Simulation summary

Task: estimate the r2SCAN+rVV10 result for cubic In4Cu (space group #229).
Answer: unit cell volume (10 atoms) 237.2 Å³

Task: estimate the r2SCAN+rVV10 result for C10H14MnO9 (space group P-1).
Answer: unit cell volume 583.4 Å³ and number of formula units Z 2

Task: estimate the HSE06 result for Cs2NaBiCl6 (space group Fm-3m).
Answer: unit cell volume 1324 Å³ and number of atoms in the cell 40

Task: estimate the r2SCAN+rVV10 result for monoclinic C14H14CuIN2O2 (space group #7).
Answer: cell volume (68 atoms) 714.7 Å³

Task: estimate the PBEsol result for monoclinic ZnPtRuCu2 (space group #5).
Answer: unit cell volume 259.8 Å³ and number of formula units Z 4

Q: What does r2SCAN give for orthorhombic Zn6RhNi (space group #69)?
A: The cell volume V (32 atoms) is 423.0 Å³ and the volume per atom is 13.22 Å³.

Q: What does r2SCAN give for tetragonal Ga2Zn2La (space group #129)?
A: The unit cell volume (Z = 2) is 194.8 Å³ and the volume per atom is 19.48 Å³.

Task: estimate the r2SCAN+rVV10 result for α-Bi2O3 (space group P21/c).
Answer: cell volume V 325.2 Å³, number of atoms in the cell 20 and volume per atom 16.26 Å³

Task: estimate the r2SCAN+U result for orthorhombic potassium cuprate(III) (KCuO2) (space group #63).
Answer: unit cell volume (Z = 4) 276.2 Å³

Task: estimate the r2SCAN+rVV10 result for CuMoO4 (space group C2/c).
Answer: cell volume V (Z = 4) 277.8 Å³ and volume per atom 11.57 Å³

Task: estimate the r2SCAN result for Ni2GaGe3 (space group C2221).
Answer: cell volume V (Z = 4) 348.0 Å³ and volume per atom 14.50 Å³

Task: estimate the r2SCAN result for tetragonal GaHfRh2 (space group #123).
Answer: unit cell volume (Z = 1) 61.32 Å³ and volume per atom 15.33 Å³

Q: What does r2SCAN+rVV10 give for orthorhombic SrTeSe2 (space group #31)?
A: The volume of the unit cell is 251.5 Å³ and the number of atoms in the cell is 8.

Task: estimate the HSEsol result for rhombohedral V2HfC2 (space group #166).
Answer: volume of the conventional unit cell (hexagonal axes) 167.4 Å³, number of atoms in the cell 15 and volume per atom 11.16 Å³

Task: estimate the r2SCAN result for hexagonal cesium magnesium chloride (space group #194).
Answer: volume of the unit cell 283.5 Å³ and number of atoms in the cell 10

Q: What does PBEsol give for rhombohedral Ga2Sc2YN5 (space group #160)?
A: The unit cell volume (hexagonal axes) is 332.3 Å³ and the number of formula units Z is 3.